According to r2SCAN+rVV10, SrCaZnAs2 (Cmc21) has a vibrational entropy S_vib at T = 50 K of 20.0 J/(mol K), a vibrational entropy S_vib at T = 100 K of 65.0 J/(mol K), a vibrational entropy S_vib at T = 200 K of 135.5 J/(mol K), a vibrational entropy S_vib at T = 298 K of 182.0 J/(mol K), a vibrational entropy S_vib at T = 600 K of 267.0 J/(mol K) and a vibrational entropy S_vib at T = 1000 K of 330.5 J/(mol K).

According to r2SCAN, Gd2SiO5 (C2/c) has a vibrational entropy S_vib at T = 50 K of 13.6 J/(mol K), a vibrational entropy S_vib at T = 100 K of 45.6 J/(mol K), a vibrational entropy S_vib at T = 200 K of 108.8 J/(mol K), a vibrational entropy S_vib at T = 298 K of 162.4 J/(mol K), a vibrational entropy S_vib at T = 600 K of 277.6 J/(mol K) and a vibrational entropy S_vib at T = 1000 K of 373.6 J/(mol K).

According to r2SCAN, breathing pyrochlore CuInCr4S8 has a vibrational entropy S_vib at T = 50 K of 22 J/(mol K), a vibrational entropy S_vib at T = 100 K of 90 J/(mol K), a vibrational entropy S_vib at T = 200 K of 237 J/(mol K), a vibrational entropy S_vib at T = 298 K of 351 J/(mol K), a vibrational entropy S_vib at T = 600 K of 580 J/(mol K) and a vibrational entropy S_vib at T = 1000 K of 755 J/(mol K).

At the r2SCAN+rVV10 level, Rb3Ag3P2 (R-3m) shows a vibrational entropy S_vib at T = 50 K of 73.6 J/(mol K), a vibrational entropy S_vib at T = 100 K of 164.0 J/(mol K), a vibrational entropy S_vib at T = 200 K of 281.6 J/(mol K), a vibrational entropy S_vib at T = 298 K of 356.8 J/(mol K), a vibrational entropy S_vib at T = 600 K of 492.8 J/(mol K) and a vibrational entropy S_vib at T = 1000 K of 594.4 J/(mol K).

At the r2SCAN level, SrCaSn2O6 (Pmc21) shows a vibrational entropy S_vib at T = 50 K of 11 J/(mol K), a vibrational entropy S_vib at T = 100 K of 50 J/(mol K), a vibrational entropy S_vib at T = 200 K of 137 J/(mol K), a vibrational entropy S_vib at T = 298 K of 210 J/(mol K), a vibrational entropy S_vib at T = 600 K of 363 J/(mol K) and a vibrational entropy S_vib at T = 1000 K of 486 J/(mol K).

At the r2SCAN level, PbMgF6 (R-3) shows a vibrational entropy S_vib at T = 50 K of 19.2 J/(mol K), a vibrational entropy S_vib at T = 100 K of 60.8 J/(mol K), a vibrational entropy S_vib at T = 200 K of 140.0 J/(mol K), a vibrational entropy S_vib at T = 298 K of 202.4 J/(mol K), a vibrational entropy S_vib at T = 600 K of 328.8 J/(mol K) and a vibrational entropy S_vib at T = 1000 K of 428.0 J/(mol K).

According to r2SCAN+U, FeCrO3 (R-3) has a vibrational entropy S_vib at T = 50 K of 2.0 J/(mol K), a vibrational entropy S_vib at T = 100 K of 12.0 J/(mol K), a vibrational entropy S_vib at T = 200 K of 44.5 J/(mol K), a vibrational entropy S_vib at T = 298 K of 76.5 J/(mol K), a vibrational entropy S_vib at T = 600 K of 150.0 J/(mol K) and a vibrational entropy S_vib at T = 1000 K of 210.5 J/(mol K).

At the r2SCAN+U level, CaCrF4 (I4/mcm) shows a vibrational entropy S_vib at T = 50 K of 7.8 J/(mol K), a vibrational entropy S_vib at T = 100 K of 34.8 J/(mol K), a vibrational entropy S_vib at T = 200 K of 94.8 J/(mol K), a vibrational entropy S_vib at T = 298 K of 142.8 J/(mol K), a vibrational entropy S_vib at T = 600 K of 238.8 J/(mol K) and a vibrational entropy S_vib at T = 1000 K of 313.2 J/(mol K).

At the r2SCAN+U level, krausite (KFe(SO4)2·H2O) shows a vibrational entropy S_vib at T = 50 K of 26 J/(mol K), a vibrational entropy S_vib at T = 100 K of 81 J/(mol K), a vibrational entropy S_vib at T = 200 K of 183 J/(mol K), a vibrational entropy S_vib at T = 298 K of 266 J/(mol K), a vibrational entropy S_vib at T = 600 K of 456 J/(mol K) and a vibrational entropy S_vib at T = 1000 K of 621 J/(mol K).

At the r2SCAN+U level, SmMnO3 (Pnma) shows a vibrational entropy S_vib at T = 50 K of 6.0 J/(mol K), a vibrational entropy S_vib at T = 100 K of 23.5 J/(mol K), a vibrational entropy S_vib at T = 200 K of 64.5 J/(mol K), a vibrational entropy S_vib at T = 298 K of 100.5 J/(mol K), a vibrational entropy S_vib at T = 600 K of 177.0 J/(mol K) and a vibrational entropy S_vib at T = 1000 K of 238.5 J/(mol K).

At the r2SCAN level, YGeF7 (P21) shows a vibrational entropy S_vib at T = 50 K of 14.4 J/(mol K), a vibrational entropy S_vib at T = 100 K of 53.1 J/(mol K), a vibrational entropy S_vib at T = 200 K of 134.1 J/(mol K), a vibrational entropy S_vib at T = 298 K of 200.7 J/(mol K), a vibrational entropy S_vib at T = 600 K of 340.2 J/(mol K) and a vibrational entropy S_vib at T = 1000 K of 450.9 J/(mol K).

According to r2SCAN, CrSi2 (Fddd) has a vibrational entropy S_vib at T = 50 K of 0.6 J/(mol K), a vibrational entropy S_vib at T = 100 K of 6.9 J/(mol K), a vibrational entropy S_vib at T = 200 K of 30.0 J/(mol K), a vibrational entropy S_vib at T = 298 K of 51.6 J/(mol K), a vibrational entropy S_vib at T = 600 K of 98.4 J/(mol K) and a vibrational entropy S_vib at T = 1000 K of 135.3 J/(mol K). Experiment gives CrSi2 (P6222) a standard entropy of 58.6 J/(mol K) (298 K).

At the r2SCAN level, kesterite-type Cu2ZnSiSe4 shows a vibrational entropy S_vib at T = 50 K of 36.0 J/(mol K), a vibrational entropy S_vib at T = 100 K of 101.6 J/(mol K), a vibrational entropy S_vib at T = 200 K of 206.4 J/(mol K), a vibrational entropy S_vib at T = 298 K of 278.4 J/(mol K), a vibrational entropy S_vib at T = 600 K of 412.0 J/(mol K) and a vibrational entropy S_vib at T = 1000 K of 512.8 J/(mol K).

At the r2SCAN+rVV10 level, MnPS4 (C2/m) shows a vibrational entropy S_vib at T = 50 K of 6.0 J/(mol K), a vibrational entropy S_vib at T = 100 K of 27.0 J/(mol K), a vibrational entropy S_vib at T = 200 K of 84.6 J/(mol K), a vibrational entropy S_vib at T = 298 K of 132.6 J/(mol K), a vibrational entropy S_vib at T = 600 K of 229.2 J/(mol K) and a vibrational entropy S_vib at T = 1000 K of 303.6 J/(mol K).

According to r2SCAN+U, SrNi2(AsO4)2 (R-3) has a vibrational entropy S_vib at T = 50 K of 22 J/(mol K), a vibrational entropy S_vib at T = 100 K of 73 J/(mol K), a vibrational entropy S_vib at T = 200 K of 177 J/(mol K), a vibrational entropy S_vib at T = 298 K of 264 J/(mol K), a vibrational entropy S_vib at T = 600 K of 455 J/(mol K) and a vibrational entropy S_vib at T = 1000 K of 611 J/(mol K).

According to r2SCAN+U, CoTi(PO4)2 (P-1) has a vibrational entropy S_vib at T = 50 K of 8 J/(mol K), a vibrational entropy S_vib at T = 100 K of 40 J/(mol K), a vibrational entropy S_vib at T = 200 K of 115 J/(mol K), a vibrational entropy S_vib at T = 298 K of 184 J/(mol K), a vibrational entropy S_vib at T = 600 K of 343 J/(mol K) and a vibrational entropy S_vib at T = 1000 K of 482 J/(mol K).